HSE06 gives a Rh atom occupying a Zn lattice site in GaInZnO4 in R3m (remark: further charges may be stable) a zero phonon line (electron capture at charge +2) of 1.90 eV, a relaxation energy (electron capture at charge +2) of 1.10 eV, a mean phonon energy (electron capture at charge +2) of 73 meV, a lower bound on the Huang Rhys factor (electron capture at charge +2) of 15.1, a classical barrier to nonradiative capture (electron capture at charge +2) of 0.15 eV and an emission peak if radiative (electron capture at charge +2) of 0.80 eV.

r2SCAN with HSE06 band edges predicts that a F atom occupying an O lattice site in CoAgO2 in P63/mmc (site 4e, (x, y, z) = (0, 0, 0.09), μ limit with the lowest defect E_form) (remark: further charges may be stable) has a formation energy with Fermi level at valence band top (charge +1) of -0.34 eV, a formation energy with Fermi level at valence band top (charge 0) of 1.69 eV and a formation energy with Fermi level at valence band top (charge -1) of 5.22 eV.

r2SCAN predicts that AcTiO3Cl in C2/m has an energy above hull of 37 meV/atom, a cohesive energy of 6.39 eV/atom, a density of 5.62 g/cm³ and a formation energy with spin-orbit coupling of -3.387 eV/atom.

r2SCAN+rVV10 gives C11H17Br2InN4OS in P-1 an electrons per atom (filled shells, S 3p) of 4.3, a band centre from the valence band top (filled shells, S 3p) of -2.12 eV, an electrons per atom (filled shells, Br 4p) of 5.5 and a band centre from the valence band top (filled shells, Br 4p) of -1.84 eV.